Crystal, Method, Remark, Result
amorphous As48Te52, r2SCAN+rVV10, a learned potential made the glass; this method failed its lab check; its conductivities tend to be low, Allen-Feldman thermal conductivity at 100 K 0.124 W/mK; Allen-Feldman thermal conductivity at 150 K 0.129 W/mK; Allen-Feldman thermal conductivity at 200 K 0.130 W/mK; Allen-Feldman thermal conductivity at 250 K 0.131 W/mK; Allen-Feldman thermal conductivity at 400 K 0.132 W/mK; Allen-Feldman thermal conductivity at 500 K 0.133 W/mK
"melt-quenched amorphous Te-Ge-Se (30 at.% Ge and 13 at.% Se, balance Te)", r2SCAN+rVV10, a learned potential made the glass; this method failed its lab check; its conductivities tend to be low, Allen-Feldman thermal conductivity at 600 K 0.134 W/mK
melt-quenched amorphous ZTO (Zn:Sn = 78:22), r2SCAN+rVV10, a learned potential made the glass; this method failed its lab check; its conductivities tend to be low, Allen-Feldman thermal conductivity at 100 K 0.481 W/mK; Allen-Feldman thermal conductivity at 150 K 0.622 W/mK; Allen-Feldman thermal conductivity at 200 K 0.716 W/mK; Allen-Feldman thermal conductivity at 250 K 0.780 W/mK; Allen-Feldman thermal conductivity at 400 K 0.875 W/mK; Allen-Feldman thermal conductivity at 500 K 0.903 W/mK
"melt-quenched amorphous S-Si-Ag (23 at.% Si and 20 at.% Ag, balance S)", r2SCAN+rVV10, a learned potential made the glass; this method failed its lab check; its conductivities tend to be low, Allen-Feldman thermal conductivity at 600 K 0.269 W/mK
amorphous Si95Zr5 oxide, r2SCAN+rVV10, a learned potential made the glass; this method failed its lab check; its conductivities tend to be low, Allen-Feldman thermal conductivity at 100 K 0.443 W/mK; Allen-Feldman thermal conductivity at 150 K 0.614 W/mK; Allen-Feldman thermal conductivity at 200 K 0.732 W/mK; Allen-Feldman thermal conductivity at 250 K 0.818 W/mK; Allen-Feldman thermal conductivity at 400 K 0.974 W/mK; Allen-Feldman thermal conductivity at 500 K 1.03 W/mK
"melt-quenched amorphous boron silicon phosphorus oxide (Si/(B+Si+P) = 0.32, P/(B+Si+P) = 0.23)", r2SCAN+rVV10, a learned potential made the glass; the cells have voids; this method failed its lab check; its conductivities tend to be low, Allen-Feldman thermal conductivity at 100 K 0.352 W/mK; Allen-Feldman thermal conductivity at 150 K 0.482 W/mK; Allen-Feldman thermal conductivity at 200 K 0.579 W/mK; Allen-Feldman thermal conductivity at 250 K 0.653 W/mK; Allen-Feldman thermal conductivity at 400 K 0.799 W/mK; Allen-Feldman thermal conductivity at 500 K 0.858 W/mK
melt-quenched amorphous zirconium aluminum oxide (Al/(Zr+Al) = 0.47), r2SCAN+rVV10, a learned potential made the glass; this method failed its lab check; its conductivities tend to be low, Allen-Feldman thermal conductivity at 600 K 1.34 W/mK
"melt-quenched amorphous lanthanum niobium zirconium hafnium oxide (Nb/(La+Nb+Zr+Hf) = 0.24, Zr/(La+Nb+Zr+Hf) = 0.21, Hf/(La+Nb+Zr+Hf) = 0.05)", r2SCAN+rVV10, a learned potential made the glass; this method failed its lab check; its conductivities tend to be low, Allen-Feldman thermal conductivity at 100 K 0.408 W/mK; Allen-Feldman thermal conductivity at 150 K 0.548 W/mK; Allen-Feldman thermal conductivity at 200 K 0.648 W/mK; Allen-Feldman thermal conductivity at 250 K 0.718 W/mK; Allen-Feldman thermal conductivity at 400 K 0.827 W/mK; Allen-Feldman thermal conductivity at 500 K 0.860 W/mK
amorphous Ge44As21Se35, r2SCAN+rVV10, a learned potential made the glass; this method failed its lab check; its conductivities tend to be low, Allen-Feldman thermal conductivity at 600 K 0.214 W/mK
amorphous Sb12In11Te77, r2SCAN+rVV10, a learned potential made the glass; this method failed its lab check; its conductivities tend to be low, Allen-Feldman thermal conductivity at 600 K 0.147 W/mK
"melt-quenched amorphous S-Sb-Ge (36 at.% Sb and 22 at.% Ge, balance S)", r2SCAN+rVV10, a learned potential made the glass; this method failed its lab check; its conductivities tend to be low, Allen-Feldman thermal conductivity at 100 K 0.153 W/mK; Allen-Feldman thermal conductivity at 150 K 0.165 W/mK; Allen-Feldman thermal conductivity at 200 K 0.170 W/mK; Allen-Feldman thermal conductivity at 250 K 0.173 W/mK; Allen-Feldman thermal conductivity at 400 K 0.176 W/mK; Allen-Feldman thermal conductivity at 500 K 0.177 W/mK
"melt-quenched amorphous Ge-Se-Te (29 at.% Se and 29 at.% Te, balance Ge)", r2SCAN+rVV10, a learned potential made the glass; this method failed its lab check; its conductivities tend to be low, Allen-Feldman thermal conductivity at 600 K 0.159 W/mK